Computed values

Within r2SCAN, trigonal Au4In3Pb3 (space group P3m1, trigonal) is found to have a density of 11.57 g cm⁻³, a formation energy ΔE_cp relative to the most competing phases of 8 meV per atom, an E_coh of 3.12 eV/atom and a DOS at E_F of 0.35 per eV per atom.
cubic Rh5Pd3P4 (space group P-43m, cubic) was studied in r2SCAN, where its density equals 9.23 g cm⁻³, its formation energy ΔE_cp relative to the most competing phases equals 20 meV per atom, its E_coh equals 5.12 eV/atom and its DOS at E_F equals 0.29 per eV per atom.
orthorhombic CsRbPaF7 (space group Cmme, orthorhombic) was studied in r2SCAN+rVV10, where its density equals 4.57 g cm⁻³, its formation energy ΔE_cp relative to the most competing phases equals 67 meV per atom and its E_coh equals 5.21 eV/atom.
triclinic Li2Mn(OH)6 (space group P1, triclinic) was studied in r2SCAN+rVV10, where its density equals 2.73 g cm⁻³, its formation energy ΔE_cp relative to the most competing phases equals 44 meV per atom and its E_coh equals 4.04 eV/atom.
Ba3Zr2S7 (space group I4/mmm) was studied in r2SCAN+rVV10, where its density equals 4.26 g cm⁻³, its formation energy ΔE_cp relative to the most competing phases equals 7 meV per atom and its E_coh equals 5.55 eV/atom.
Within PBE, orthorhombic TbNiH3 (space group Cmcm, orthorhombic) is found to have a density of 7.73 g cm⁻³, a formation energy ΔE_cp relative to the most competing phases of -11 meV per atom and a DOS at E_F of 0.42 per eV per atom.
monoclinic BaTeO3 (space group P2_1/m, monoclinic) was studied in r2SCAN, where its density equals 5.54 g cm⁻³, its formation energy ΔE_cp relative to the most competing phases equals -31 meV per atom and its E_coh equals 4.66 eV/atom.
triclinic Ca2TiReO6 (space group P-1, triclinic) was studied in r2SCAN, where its density equals 5.55 g cm⁻³, its formation energy ΔE_cp relative to the most competing phases equals 95 meV per atom and its E_coh equals 6.14 eV/atom.